Simulation summary

formula & symmetry & case & experiment & theory & result \\
\hline
CaAl4O7 & C2/c & - & standard entropy 178 J/(mol K) (298 K) & r2SCAN & lattice vibrational entropy at 50 K 6 J/(mol K); lattice vibrational entropy at 100 K 30 J/(mol K); lattice vibrational entropy at 200 K 101 J/(mol K); lattice vibrational entropy at 298 K 170 J/(mol K); lattice vibrational entropy at 600 K 336 J/(mol K); lattice vibrational entropy at 1000 K 476 J/(mol K) \\
W2Ru3Ag3 & Amm2 & - & - & PBEsol+DMFT & electronic heat capacity coefficient 10.896 mJ/(mol K²) \\
Ba2AlNbO6 (barium aluminum niobate) & Fm-3m & - & - & r2SCAN & orientation-averaged linear thermal expansion coefficient αL(300 K) 8.668 ppm/K; thermodynamic Grüneisen parameter γth at 300 K 1.773; molar heat capacity at constant pressure and 300 K 199.8 J/(mol K); third-law entropy at 298.15 K 195.2 J/(mol K) \\
cobalt tin boride (Co6Sn2B) & Fm-3m & - & - & r2SCAN, quasi-harmonic to first order, at constant pressure, with the electrons' part, if any & r2SCAN-calculated heat capacity Cp at 300 K 212.4 J/(mol K) \\
VCu2Ge & I4/mmm & -2% uniaxial strain along [110] & - & PBEsol+DMFT & electronic heat capacity coefficient 15.272 mJ/(mol K²) \\
Pd4Ag2Au5 & P-1 & - & - & r2SCAN & E_hull 3 meV per atom; cohesive energy of the solid 3.69 eV per atom; N(EF) 0.28 per eV per atom; bare electronic specific heat coefficient γ 7.3 mJ/(mol K²); mass per unit volume 14.93 g/cm3; ΔHf (incl. SOC) -0.124 eV per atom \\
calcium magnesium platinum germanide (Ca2MgPt3Ge4) & P-4m2 & - & - & r2SCAN & E_hull 52 meV per atom; cohesive energy of the solid 4.60 eV per atom; N(EF) 0.45 per eV per atom; bare electronic specific heat coefficient γ 10.5 mJ/(mol K²); mass per unit volume 8.46 g/cm3; ΔHf (incl. SOC) -0.749 eV per atom \\
V2AuS4 & Imm2 & (100) surface, 4.7 Å film & - & PBEsol+DMFT & electronic heat capacity coefficient 17.563 mJ/(mol K²) \\
Sc-Ag-Zn compound ScAg2Zn6 & Immm & - & - & r2SCAN & E_hull 86 meV per atom; cohesive energy of the solid 2.18 eV per atom; N(EF) 0.36 per eV per atom; bare electronic specific heat coefficient γ 7.74 mJ/(mol K²); mass per unit volume 7.45 g/cm3 \\
Sr2LuNbO6 & P21/c & - & - & r2SCAN & lattice vibrational entropy at 50 K 18 J/(mol K); lattice vibrational entropy at 100 K 67 J/(mol K); lattice vibrational entropy at 200 K 162 J/(mol K); lattice vibrational entropy at 298 K 238 J/(mol K); lattice vibrational entropy at 600 K 393 J/(mol K); lattice vibrational entropy at 1000 K 516 J/(mol K) \\
anatase (titania) (TiO2) & - & - & linear thermal expansion coefficient 10.2 10⁻⁶/K (anatase, polycrystal), heat capacity 55.3 J/(mol K) (anatase, 298.15 K), standard entropy 50 J/(mol K) (anatase, 298.15 K); TiO2 (rutile, P42/mnm): Grüneisen parameter 1.657 (298 K, thermal, from Hill average bulk modulus, resonance) & r2SCAN & orientation-averaged linear thermal expansion coefficient αL(300 K) 4.519 ppm/K; thermodynamic Grüneisen parameter γth at 300 K 0.954; molar heat capacity at constant pressure and 300 K 55.38 J/(mol K); third-law entropy at 298.15 K 49.50 J/(mol K) \\
Y8AsP3Te3 & R-3m & - & - & r2SCAN+rVV10 & E_hull 55 meV per atom; cohesive energy of the solid 5.39 eV per atom; N(EF) 0.44 per eV per atom; bare electronic specific heat coefficient γ 15.6 mJ/(mol K²); mass per unit volume 5.22 g/cm3; ΔHf (incl. SOC) -1.660 eV per atom \\
Ba2ZnPtO6 & Fm-3m & - & - & r2SCAN & E_hull 27 meV per atom; cohesive energy of the solid 4.62 eV per atom; N(EF) 0.31 per eV per atom; bare electronic specific heat coefficient γ 7.3 mJ/(mol K²); mass per unit volume 7.89 g/cm3; ΔHf (incl. SOC) -1.814 eV per atom \\
PtAlNbO6 & Pbcn & - & - & PET-MAD, harmonic, on a structure that the potential relaxed and DFT didn't & ω_upper/ω_lower of the lowest phonon gap (MLIP, 1 if none) 1; vibrational zero-point energy calculated with a machine learning force field 78.3 meV per atom; vibrational entropy at 298 K by a learned potential 134.1 J/(mol K) \\
Zr-Nb-Ni-Sn compound Zr4NbNi5Sn5 & R3m & - & - & r2SCAN & E_hull 13 meV per atom; cohesive energy of the solid 5.23 eV per atom; N(EF) 0.28 per eV per atom; bare electronic specific heat coefficient γ 9.9 mJ/(mol K²); mass per unit volume 7.94 g/cm3; ΔHf (incl. SOC) -0.647 eV per atom \\
Ba-In-Sn compound BaIn3Sn2 & C2/m & - & - & r2SCAN & E_hull 32 meV per atom; cohesive energy of the solid 3.00 eV per atom; N(EF) 0.33 per eV per atom; bare electronic specific heat coefficient γ 4.68 mJ/(mol K²); mass per unit volume 6.39 g/cm3; ΔHf (incl. SOC) -0.378 eV per atom \\